We ran r²SCAN+rVV10 on monoclinic Sn6PTe3S2 (space group C2/m) and found that its interband ε_2 at 3 eV is 18 and its interband ε_2 at 5 eV is 4.4.

We ran r2SCAN meta-GGA on Th2Zn17-type Sm2Fe15Al2 and found that its E_form is -0.02 eV atom⁻¹.

We ran HSE06 hybrid DFT on orthorhombic yttrium rhodium oxide YRhO3 (space group Pnma) and found that its calculated smallest valence-to-conduction band separation at the same k-point is 2.63 eV and its calculated energy gap including spin-orbit interaction is 2.61 eV.

We ran r²SCAN+rVV10 on the AlInP2(100) [zincblende (110)]/Ga2AsP(112) [zincblende (110)] heterojunction, coincidence cell 4 (remark: not checked against measurements) and found that its valence band offset of the film with respect to the substrate is -0.38 eV and its conduction band offset of the film with respect to the substrate is 0.04 eV.

We ran r2SCAN meta-GGA on the (100) surface of Bi2OS2 (space group Cmc21) (ending in Bi2OS2 over Bi2OS2) and found that its calculated surface bandgap E_g is 1.72 eV.

We ran r2SCAN meta-GGA on the 99Ru Mössbauer spectrum of trigonal calcium ruthenium fluoride CaRuF6 (space group P312) and found that its δ(Ru) relative to metallic Ru is -0.33 mm/s, its quadrupolar coupling constant at the Ru nucleus is 1.92 mm/s, its principal component of the electric field gradient at the ruthenium site is 24.8 ×10²¹ V/m² and its EFG asymmetry parameter η at the Ru site is 0.05.

When orthorhombic sodium zinc cobalt fluoride Na2ZnCoF7 (space group Imma) is calculated with HSE06 hybrid DFT, the calculated band gap is 3.38 eV.

When cubic HfOS (space group P213) is calculated with r2SCAN meta-GGA, the bulk modulus is 151 GPa.